Calculations on Ag substituting for Pd (site 1 of 5) in Pd12CuIn3 [P4/mmm] (1 in 24) with PBEsol yield a density of states within about 0.4 eV of the Fermi energy of 0.753 states/eV per atom.
With PBEsol, we obtain for orthorhombic HfTa2TiSi2 [Pmc2_1] a density of states within about 0.4 eV of the Fermi energy of 0.563 states/eV per atom, a GH of 126.6 GPa, a VRH-averaged elastic modulus E of 309.4 GPa, an ω_max(Γ) of the simulation cell of 423.1 cm⁻¹, a TaTiSi–HfTaSi mixing energy (P4/mbm endmembers as reference) of 2.659 meV atom⁻¹ and a Poisson's ratio (Voigt–Reuss–Hill average) of 0.222.